r2SCAN+rVV10 run on La5Sn2Te2 in Cmce, orthorhombic finished: DOS(EF) = 0.74 per eV per atom
r²SCAN run on Sc2Zr3Ru2 in C2/m, monoclinic finished: stiffness coefficient c44 = 47.6 GPa, stiffness coefficient c55 = 35.3 GPa, stiffness coefficient c66 = 49.4 GPa, stiffness coefficient c15 = -8.3 GPa, stiffness coefficient c25 = 3.3 GPa, stiffness coefficient c35 = 4.3 GPa
r²SCAN run on Ti6NiRh5 in Immm finished: DOS(EF) = 1.07 per eV per atom
r2SCAN with spin–orbit coupling run on Ti2VNi in P4/mmm finished: vanadium orbital moment m_orb for S ∥ c = -0.016 μB, orbital contribution to the V magnetic moment with spins oriented along the a axis = -0.015 μB
r²SCAN run on ZrH2Te in R3m, rhombohedral finished: basal-plane hole effective mass = 0.23 m_0, hole effective mass along the c axis = 0.85 m_0
r²SCAN run on Pd3AuGa2 in Ibam, orthorhombic finished: minimum Pd–Ga interatomic distance = 2.43 angstrom, minimum Pd–Au interatomic distance = 2.67 angstrom
r2SCAN-L run on Na3Mn2BiO6 in C2/m, monoclinic, at 10 GPa finished: highest spin magnetic moment among all atomic sites = 3.507 μB
r2SCAN+rVV10 run on P6/mmm YB2(10-11) on Pnma LaLuO3(100) (remark: this method failed a lab check: work of separation) finished: work per unit area to separate the interface into two free surfaces = 1.55 J m-2
r2SCAN+rVV10 run on P4/nmm LaCuOS(102) on I-42d CuInSe2(110) finished: work per unit area to separate the interface into two free surfaces = 0.793 J m-2, smallest cross-interface atomic separation = 2.03 angstrom, interfacial dipole = -1.09 eV
r2SCAN+rVV10 run on Cu2PuBr6 in P21/c, monoclinic finished: volume per atom = 28.1 Å^3/atom
AMSET without the carriers' screening of phonons (r2SCAN's bands fitted to HSE06's, with spin-orbit coupling) run on CdBr in P63/mmc, hexagonal, temperature: 600, bands: hse06, carriers: holes, doping: 19 finished: p-type carrier mobility at 600 K computed with AMSET = 2 cm²/(V s), AMSET hole mobility along the second-best axis at 600 K = 2 cm²/(V s), POP share of the total hole scattering rate at 600 K (pure crystal) = 96 %, polar optical phonon scattering rate of holes in the pure crystal at 600 K = 522.0 per ps, hole mobility at p = 10¹⁹ cm⁻³ and 600 K (AMSET) = 2 cm²/(V s), hole conductivity σp from AMSET (10¹⁹ holes/cm³, 600 K) = 3 S/cm
r²SCAN run on LiBC4O8 in Pnma, orthorhombic finished: energy offset between the first and second valence bands = 0.00 eV
r²SCAN run on Mg6Pd5Sb in Immm, orthorhombic finished: mean Mg Bader volume = 5.7 Å^3, mean Pd Bader volume = 27.1 Å^3, mean Sb Bader volume = 31.9 Å^3
r2SCAN+rVV10 run on C12H17ClO3 in P-1, triclinic finished: E_hull = 150 meV/atom, E_coh per atom = 4.60 eV per atom, calculated density = 1.46 g/cm³
r²SCAN run on Sr2Pd3AuAs4 in P-4m2 finished: CIELAB lightness = 74, CIELAB a* = 4, color parameter b* = 18, C*ab = 19
CCSD(T) embedded in RPA+ run on BAs, migration of the Ti interstitial, zinc-blende, net charge 0, unpaired electrons: 2 (remark: HSE06's own value at that k-point differs by 0.38 eV from that with the cell's usual sampling, so the defect's levels disperse or its state differs; The region's orbitals weren't clearly set apart from the rest in both structures, so the two regions may not be alike; The program warned of embedding_orbital_count_uncertain; this method missed its lab check) finished: barrier to long-range migration in 3D = 3.03 eV